We ran r²SCAN on orthorhombic Y3Ga3Si (No. 44) (remark: the magnetic order is undecided) and found that its net magnetic moment per f.u. is 0.69 μB.
We ran PBE on V2N (Pnnm) and found that its net magnetic moment per f.u. is 0.00 μB.
When tetragonal CaLa2AlBr3 (No. 123) is calculated with r2SCAN+rVV10, the total magnetic moment is 0.00 μB per formula unit.
We ran BEEF-vdW on monoclinic CuNiGe3O8 (No. 8) (remark: another spin order may be lower) and found that its net moment per formula unit is 3.00 μB.
When orthorhombic CoNi3Al3 (No. 44) is calculated with BLYP (remark: another spin order may be lower), the magnetic moment per formula unit is 0.90 μB.
When monoclinic Li4MnCo3O8 (No. 10) is calculated with PBE (remark: another spin order may be lower), the net magnetic moment is 5.99 μB per formula unit.
We ran rVV10 on orthorhombic Ru11Co (No. 25) (remark: another spin order may be lower) and found that its total spin moment is 0.71 μB per formula unit.
We ran PBEsol on tetragonal MnZn3 (No. 123) and found that its magnetic moment is 0.00 μB/formula unit.